First-principles data

When Mn₂O₆Sn [P4₂/mnm] is calculated with r²SCAN+U, the spin polarisation of the current along its most favourable direction is 0.0 %, the maximum altermagnetic splitting ΔE_max is 0.00 eV, the average altermagnetic (AM) splitting of opposite-spin bands is 0.000 eV and the E(lowest non-altermagnetic order) − E(lowest altermagnetic order) is -8.3 meV per magnetic atom.
We ran r²SCAN+U on MnO₄Te [I4₁md] and found that its spin polarisation of the current along its most favourable direction is 0.0 %, its maximum altermagnetic splitting ΔE_max is 0.00 eV, its average altermagnetic (AM) splitting of opposite-spin bands is 0.000 eV and its E(lowest non-altermagnetic order) − E(lowest altermagnetic order) is -62.0 meV per magnetic atom.
We ran r²SCAN+U on 3R-AgNiO₂ [R3̄m] and found that its spin polarisation of the current along its most favourable direction is 0.0 %, its maximum altermagnetic splitting ΔE_max is 0.00 eV and its average altermagnetic (AM) splitting of opposite-spin bands is 0.000 eV.
We ran r²SCAN on CrCsP₂S₇ [C2] and found that its spin polarisation of the current along its most favourable direction is 0.0 %, its maximum altermagnetic splitting ΔE_max is 0.00 eV and its average altermagnetic (AM) splitting of opposite-spin bands is 0.000 eV.
When K₂O₆PdRu [Imma] is calculated with r²SCAN, the spin polarisation of the current along its most favourable direction is 57 %, the maximum altermagnetic splitting ΔE_max is 0.33 eV, the average altermagnetic (AM) splitting of opposite-spin bands is 0.032 eV and the E(lowest non-altermagnetic order) − E(lowest altermagnetic order) is 12.7 meV per magnetic atom.
We ran r²SCAN on cubic perovskite Cl₃MnRb and found that its spin polarisation of the current along its most favourable direction is 0.0 %, its maximum altermagnetic splitting ΔE_max is 0.00 eV and its average altermagnetic (AM) splitting of opposite-spin bands is 0.000 eV.
We ran r²SCAN+rVV10 on Br₂FTi [P4₂/mmc] and found that its spin polarisation of the current along its most favourable direction is 0.0 %, its maximum altermagnetic splitting ΔE_max is 0.00 eV, its average altermagnetic (AM) splitting of opposite-spin bands is 0.000 eV and its E(lowest non-altermagnetic order) − E(lowest altermagnetic order) is -0.3 meV per magnetic atom.
When Ca₂Co₂O₅ [Ima2] is calculated with r²SCAN+U, the spin polarisation of the current along its most favourable direction is 0.0 %, the maximum altermagnetic splitting ΔE_max is 0.00 eV, the average altermagnetic (AM) splitting of opposite-spin bands is 0.000 eV and the E(lowest non-altermagnetic order) − E(lowest altermagnetic order) is -120.6 meV per magnetic atom.
When AuFeI₄ [I4̄] is calculated with r²SCAN, the spin polarisation of the current along its most favourable direction is 0.0 %, the maximum altermagnetic splitting ΔE_max is 0.00 eV and the average altermagnetic (AM) splitting of opposite-spin bands is 0.000 eV.
We ran r²SCAN+U on HMnNiO₃ [Cmc2₁] and found that its spin polarisation of the current along its most favourable direction is 0.0 %, its maximum altermagnetic splitting ΔE_max is 0.00 eV, its average altermagnetic (AM) splitting of opposite-spin bands is 0.000 eV and its E(lowest non-altermagnetic order) − E(lowest altermagnetic order) is -13.8 meV per magnetic atom.
When Ca₂InO₆Os [P2₁/c] is calculated with r²SCAN, the spin polarisation of the current along its most favourable direction is 0.0 %, the maximum altermagnetic splitting ΔE_max is 0.00 eV, the average altermagnetic (AM) splitting of opposite-spin bands is 0.000 eV and the E(lowest non-altermagnetic order) − E(lowest altermagnetic order) is -2.1 meV per magnetic atom.
When CuF₅Tl [C2/c] is calculated with r²SCAN+rVV10, the spin polarisation of the current along its most favourable direction is 0.0 %, the maximum altermagnetic splitting ΔE_max is 0.00 eV, the average altermagnetic (AM) splitting of opposite-spin bands is 0.000 eV and the E(lowest non-altermagnetic order) − E(lowest altermagnetic order) is -0.7 meV per magnetic atom.
When La2Cr2O3S2 [I4/mmm] is calculated with r²SCAN, the spin polarisation of the current along its most favourable direction is 2 %, the maximum altermagnetic splitting ΔE_max is 0.45 eV, the average altermagnetic (AM) splitting of opposite-spin bands is 0.094 eV and the E(lowest non-altermagnetic order) − E(lowest altermagnetic order) is -0.1 meV per magnetic atom.
When AgO₅Pt₂ [C2/c] is calculated with r²SCAN, the spin polarisation of the current along its most favourable direction is 27 %, the maximum altermagnetic splitting ΔE_max is 0.17 eV, the average altermagnetic (AM) splitting of opposite-spin bands is 0.033 eV and the E(lowest non-altermagnetic order) − E(lowest altermagnetic order) is -7.3 meV per magnetic atom.
We ran r²SCAN+U on Cr₂O₅ [C2/c] and found that its spin polarisation of the current along its most favourable direction is 0.0 %, its maximum altermagnetic splitting ΔE_max is 0.00 eV, its average altermagnetic (AM) splitting of opposite-spin bands is 0.000 eV and its E(lowest non-altermagnetic order) − E(lowest altermagnetic order) is -333.5 meV per magnetic atom.
We ran r²SCAN+rVV10 on CuF₆MnRb [C2/c] and found that its spin polarisation of the current along its most favourable direction is 0.0 %, its maximum altermagnetic splitting ΔE_max is 0.00 eV and its average altermagnetic (AM) splitting of opposite-spin bands is 0.000 eV.